Calculated properties

crystal & symmetry & case & theory & remark & result \\
\hline
Ti$_3$MoC$_3$N & #160 & - & DFT-PBEsol & - & lowest optical-branch frequency at the BZ center (negative for an imaginary mode) 140.6 cm^-1 \\
copper aluminum sulfide & #115 & - & DFT-PBEsol & - & lowest optical-branch frequency at the BZ center (negative for an imaginary mode) 97.80 cm^-1; lattice thermal conductivity at room temperature, averaged over x, y and z 11.79 W/(m K); lattice contribution to the thermal conductivity normal to the c axis at room temperature 12.76 W/(m K); lattice thermal conductivity κ$_L$ along c at room temperature 9.836 W/(m K); isotopically pure lattice thermal conductivity κ$_{pure}$ at room temperature, averaged over x, y and z 11.88 W/(m K) \\
Ca$_2$PbBr$_6$ & #12 & +1.2% (001) biaxial strain & rVV10 & - & lowest optical-branch frequency at the BZ center (negative for an imaginary mode) 14.01 cm^-1 \\
titanium(I) fluoride & #166 & - & r2SCAN+D3(BJ) & - & lowest optical-branch frequency at the BZ center (negative for an imaginary mode) 142.6 cm^-1 \\
SrIn$_4$ & #139 & - & PET-MAD-S 1.6 (machine-learned potential) & - & lowest optical-branch frequency at the BZ center (negative for an imaginary mode) 15.14 cm^-1 \\
AgNCO & Cmcm & +1.6% biaxial strain in the (010) plane, other dimensions held & r2SCAN+D3(BJ) & - & lowest optical-branch frequency at the BZ center (negative for an imaginary mode) 24.50 cm^-1 \\
NbRh$_2$Al & #225 & - & DFT-HSE06 & doubtful & lowest optical-branch frequency at the BZ center (negative for an imaginary mode) -116.1 cm^-1 \\
chalcopyrite AgGaS2 & I-42d & +1.5% uniaxial strain along [001] & DFT-PBEsol & - & lowest optical-branch frequency at the BZ center (negative for an imaginary mode) 36.50 cm^-1 \\
Sr$_2$ScSbO$_6$ & #87 & +1.6% equibiaxial strain in (110), other strain components zero & DFT-r2SCAN & - & lowest optical-branch frequency at the BZ center (negative for an imaginary mode) -45.98 cm^-1; average high-frequency dielectric constant 3.916; static refractive index n(0) averaged over directions 1.979 \\
ZnMnO$_3$ & #148 & - & DFT-PBEsol & - & lowest optical-branch frequency at the BZ center (negative for an imaginary mode) 135.8 cm^-1 \\
LiTlZrF$_6$ & #149 & +3% (0001) biaxial strain & DFT-PBEsol & - & lowest optical-branch frequency at the BZ center (negative for an imaginary mode) 46.70 cm^-1; average high-frequency dielectric constant 2.360; static refractive index n(0) averaged over directions 1.536; refractive index difference n$_e$ − n$_o$ 0.015 \\
ordered Cs$_{0.25}$K$_{0.75}$H & #139 & +2.4% equibiaxial strain in (001), other strain components zero & DFT-r2SCAN & - & lowest optical-branch frequency at the BZ center (negative for an imaginary mode) 56.60 cm^-1; average high-frequency dielectric constant 2.633; static refractive index n(0) averaged over directions 1.623; refractive index difference n$_e$ − n$_o$ -0.009 \\
CuNi$_2$Co$_3$ & #123 & - & DFT-r2SCAN & - & lowest optical-branch frequency at the BZ center (negative for an imaginary mode) 102.0 cm^-1 \\
BaSrTe2 & P4/mmm & - & DFT-r2SCAN & - & lowest optical-branch frequency at the BZ center (negative for an imaginary mode) 45.03 cm^-1; lattice thermal conductivity at room temperature, averaged over x, y and z 5.670 W/(m K); lattice contribution to the thermal conductivity normal to the c axis at room temperature 5.870 W/(m K); lattice thermal conductivity κ$_L$ along c at room temperature 5.271 W/(m K); isotopically pure lattice thermal conductivity κ$_{pure}$ at room temperature, averaged over x, y and z 5.806 W/(m K) \\
SnIn2Se2Te2 & I-4m2 & - & PET-OMat-S (machine-learned potential) & - & lowest optical-branch frequency at the BZ center (negative for an imaginary mode) -94.98 cm^-1 \\
MoNi$_2$Al & #123 & +4.5% shear deformation between [110] and [001] & DFT-PBEsol & - & lowest optical-branch frequency at the BZ center (negative for an imaginary mode) 158.8 cm^-1 \\
VMnAl$_2$ & #216 & - & PET-OMat-S (machine-learned potential) & - & lowest optical-branch frequency at the BZ center (negative for an imaginary mode) 193.6 cm^-1 \\
SnTaNbO6 & Cm & -0.5% biaxial strain in the (001) plane & DFT-PBEsol & - & lowest optical-branch frequency at the BZ center (negative for an imaginary mode) -61.87 cm^-1 \\
Mg2SbN & R-3m & - & DFT (LDA) & - & lowest optical-branch frequency at the BZ center (negative for an imaginary mode) 49.81 cm^-1 \\
CaMgSb & I4/mmm & - & DFT-HSE06 & - & lowest optical-branch frequency at the BZ center (negative for an imaginary mode) 74.72 cm^-1 \\
ScAl$_2$ & #191 & - & DFT-HSE06 & - & lowest optical-branch frequency at the BZ center (negative for an imaginary mode) 147.6 cm^-1 \\
diplatinum silicide & #71 & fixed Cu$_2$Si cell & DFT-r2SCAN & - & lowest optical-branch frequency at the BZ center (negative for an imaginary mode) 119.8 cm^-1 \\
Ag$_2$CdGeS$_2$Te$_2$ & #42 & - & DFT-r2SCAN & - & lowest optical-branch frequency at the BZ center (negative for an imaginary mode) 21.05 cm^-1 \\
K$_2$BaSnI$_6$ & #146 & - & MACE-MPA-0 (machine-learned potential) & - & lowest optical-branch frequency at the BZ center (negative for an imaginary mode) 28.84 cm^-1 \\
PbZn3Se3Te & P3m1 & - & BEEF-vdW & - & lowest optical-branch frequency at the BZ center (negative for an imaginary mode) 12.58 cm^-1 \\
WSeTe & #12 & -3% (100) biaxial strain & rVV10 & - & lowest optical-branch frequency at the BZ center (negative for an imaginary mode) 93.06 cm^-1 \\
W$_2$TiMoTe$_8$ & #25 & - & rVV10 & - & lowest optical-branch frequency at the BZ center (negative for an imaginary mode) 21.19 cm^-1 \\
CaInGaTe2S2 & P1 & - & DFT-PBEsol & - & lowest optical-branch frequency at the BZ center (negative for an imaginary mode) 56.11 cm^-1; average high-frequency dielectric constant 7.422; static refractive index n(0) averaged over directions 2.724 \\
L12 TaCo$_3$ & #221 & - & HISS+SOC & - & lowest optical-branch frequency at the BZ center (negative for an imaginary mode) 184.5 cm^-1 \\
SrIrCoB$_2$ & #119 & - & DFT-HSE06 & - & lowest optical-branch frequency at the BZ center (negative for an imaginary mode) 100.3 cm^-1 \\
HfTiGe$_2$Te$_2$ & #99 & - & DFT-PBEsol & - & lowest optical-branch frequency at the BZ center (negative for an imaginary mode) 97.59 cm^-1 \\
Ni$_4$Mg$_3$In$_5$ & #215 & fixed Pt$_4$Mg$_3$In$_5$ cell & DFT-PBEsol & - & lowest optical-branch frequency at the BZ center (negative for an imaginary mode) 68.13 cm^-1 \\